We ran r2SCAN on Pt₂MgScBa (I-4m2) and found that its energy width ΔE of the hyperbolic window is 0.00 eV and its mean interband ε″ (800–2500 nm) is 31.
When hole carriers in MgGeO₃ (magnesium metagermanate) (P2₁/m) is calculated with r2SCAN with spin–orbit coupling, the Seebeck coefficient at 300 K and a carrier concentration of 1e+18 cm⁻³ is 771 μV K⁻¹, the Seebeck coefficient at 300 K and a carrier concentration of 1e+19 cm⁻³ is 573 μV K⁻¹, the Seebeck coefficient at 300 K and a carrier concentration of 1e+20 cm⁻³ is 376 μV K⁻¹ and the Seebeck coefficient at 300 K and a carrier concentration of 1e+21 cm⁻³ is 192 μV K⁻¹.
When La5RuSn3 (P63/mcm) is calculated with r2SCAN, the g(EF) is 0.74 per eV per atom.
We ran r2SCAN on TiRh5Al4 (P4/mmm) and found that its compression modulus is 213 GPa.
We ran r2SCAN on LaMgIn5 (P4/mmm) and found that its modulus of rigidity is 23.6 GPa, its Young's modulus of elasticity is 60.8 GPa, its transverse contraction ratio is 0.29, its calculated density is 6.49 g/cc, its modulus of hydrostatic compression is 46.7 GPa and its universal anisotropy is 0.49.
When spinel MgGa2O4 (Fd-3m) is calculated with r2SCAN, the effective mass of electrons is 0.31 m_e.
When H₅O₇InP₂ (P6₃mc) is calculated with HSE06, the optical dielectric constant is 2.52, the refractive index is 1.59, the optical anisotropy Δn is 0.098, the normal-incidence reflectance below the band gap is 0.051 and the clamped-ion polarisability is 12.9 Å³ per formula unit.
We ran HSE06 on a B substitutional on Mg next to interstitial H in MgO (magnesium oxide) and found that its total magnetic moment in charge state +2 is 0 μB and its total magnetic moment in charge state 0 is 0 μB.
We ran r2SCAN+rVV10 on Pu₃CrK₄S₈ (R-3m) and found that its formation energy is -1.75 eV atom⁻¹.
We ran PBEsol on Cu₃Ga₂YO₆ (C2/m) (remark: doubtful: it relaxed to a cell whose proportions differ from the given one's by over 8%) and found that its formation energy is -1.70 eV atom⁻¹.
When Sn₂Cd₂Sb₃As (C2) (at 300 kelvin) is calculated with r2SCAN+rVV10, the lattice thermal conductivity κL of an individual 100 nm crystallite along the a axis is 1.9 W/(m·K), the intragrain lattice thermal conductivity along b for a grain size of 100 nm is 2.2 W/(m·K) and the lattice thermal conductivity κL of an individual 100 nm crystallite along the c axis is 2.1 W/(m·K).
When electrons in the conduction band of NH₄AsO₂ (ammonium metaarsenite) (P2₁/c) is calculated with r2SCAN with spin–orbit coupling, the Seebeck coefficient at 300 K and a carrier concentration of 1e+18 cm⁻³ is -629 μV K⁻¹, the Seebeck coefficient at 300 K and a carrier concentration of 1e+19 cm⁻³ is -432 μV K⁻¹, the Seebeck coefficient at 300 K and a carrier concentration of 1e+20 cm⁻³ is -240 μV K⁻¹ and the Seebeck coefficient at 300 K and a carrier concentration of 1e+21 cm⁻³ is -87 μV K⁻¹.
When RhNiLaAsP (P4/nmm) is calculated with r2SCAN (remark: metallic, and in good metals electrons carry most of the heat), the K/μ is 2.13, the longitudinal sound velocity is 5.22 km s⁻¹, the transverse sound velocity is 2.80 km s⁻¹, the Debye velocity is 3.13 km s⁻¹, the ΘD is 364 K and the minimum lattice contribution to the thermal conductivity is 0.92 W/(m·K).
When C₆H₁₀Cl₆O₂ (P2₁/c) is calculated with r2SCAN+rVV10, the C11 is 24.3 GPa, the C12 is 6.0 GPa, the C13 is 4.0 GPa, the C22 is 18.4 GPa, the C23 is 8.6 GPa and the C33 is 16.6 GPa.
When brushite (CaHPO₄·2H₂O) is calculated with r2SCAN+rVV10, the hole effective mass at 13° from the c axis is 5.0 m_e and the hole effective mass at 13 degrees from the direction perpendicular to the bc plane is 20 m_e.
When Cu₂AgTeSe₄ (I-42m) is calculated with r2SCAN+rVV10, the imaginary dielectric function ε2 (interband only) at 0.5 eV is 12, the imaginary dielectric function ε2 (interband only) at 0.75 eV is 5.8, the imaginary dielectric function ε2 (interband only) at 1 eV is 10, the imaginary dielectric function ε2 (interband only) at 1.25 eV is 17, the imaginary dielectric function ε2 (interband only) at 1.5 eV is 16 and the imaginary dielectric function ε2 (interband only) at 2 eV is 15.
We ran r2SCAN with HSE06 band edges on O vacancy in ilmenite-type ZnTiO3 (R-3) (remark: further charges may be stable) and found that its charge-state transition level (0/2+) referenced to the VBM is 3.33 eV and its charge-state transition level (0/2+) under the CBM is 1.44 eV.
When BaSr4Te5 (I4/mmm) is calculated with r2SCAN with spin–orbit coupling, the intrinsic Saa(900 K) is -353 μV K⁻¹.
When Ca₂Sr₂Sb₂O (I4/mmm) is calculated with r2SCAN, the calculated density is 4.40 g/cc, the decomposition energy ΔEd (compound minus competing phases) is -60 meV atom⁻¹ and the cohesive energy Ec is 4.14 eV atom⁻¹.
We ran r2SCAN+rVV10 on F-43m BP(110) on P63/mmc BaAgSb(10-10) and found that its interfacial work of separation is 0.83 J m-2, its shortest distance across the interface is 2.33 Å and its interfacial dipole energy is 1.24 eV.
We ran r2SCAN on BaCu6P4 (I4/mmm) and found that its real dielectric function ε1(633 nm) is -4.7 and its imaginary part of the relative permittivity at 633 nm is 1.7.
We ran r2SCAN+rVV10 on AuCu3-type Bi₃La and found that its band center ε_6p − EF of occupied Bi states is -2.73 eV.
We ran r2SCAN+rVV10 on BaTiO₃ (100) [P4mm] with a HfH₂ (101) [I4/mmm] overlayer and found that its shortest distance across the interface is 2.01 Å and its interfacial dipole energy is -0.44 eV.
When half-Heusler PtTiGe (F-43m) (-1.5% (110) biaxial strain) is calculated with r2SCAN, the frequency of the lowest Γ-point optical mode (negative values denote imaginary frequencies) is 197.9 cm-1, the ε∞ (isotropic average) is 17.26 and the zero-frequency electronic refractive index (directional average) is 4.155.
We ran r2SCAN+rVV10 on NpH₃CPO₅ (P-1) and found that its principal EFG component Vzz at the C site is 0.64 ×10²¹ V/m², its electric field gradient asymmetry η at the carbon nucleus is 0.64, its principal EFG component Vzz at the P site is -4.26 ×10²¹ V/m² and its electric field gradient asymmetry η at the phosphorus nucleus is 0.74.
When UY₂K₃Se₆ (C2/m) is calculated with r2SCAN+rVV10, the U atomic magnetic moment μ(U) is 2.70 μB.
We ran r2SCAN on the (100) surface plane of ZnSeO₃ (zinc selenite) (Pbca) (O termination above Se, from the bulk band edges) and found that its E_vac − E_VBM is 7.58 eV.
We ran r2SCAN+U shifted to the HSE06 gap on TiScO₃ (R-3) and found that its long-wavelength index of refraction is 2.23, its optical dielectric constant is 4.98, its 589 nm refractive index is 2.46, its birefringence in the long-wavelength limit is 0.028, its birefringence Δn at 589 nm is 0.104 and its direct absorption onset at α = 1 μm⁻¹ is 2.46 eV.
When ScAgGa (Imm2) is calculated with SOGGA, the atomic volume is 17.8 Å³/atom.
When Sn₃Th₃La₂B (P6₃/mcm) is calculated with r2SCAN (remark: the magnetic order is undecided), the net magnetization is 0.00 μ_B/atom.
We ran r2SCAN+rVV10 on ThMnRbS₃ (Cmcm) and found that its Bader partial charge averaged over Rb sites is 0.83 e, its Bader partial charge averaged over Mn sites is 0.92 e, its Bader partial charge averaged over Th sites is 2.19 e and its Bader partial charge averaged over S sites is -1.31 e.
We ran r2SCAN+rVV10 on PdHgLi₂Br₆ (P1) and found that its Bader partial charge averaged over Li sites is 0.91 e, its Bader partial charge averaged over Hg sites is 0.71 e, its Bader partial charge averaged over Pd sites is 0.50 e and its Bader partial charge averaged over Br sites is -0.51 e.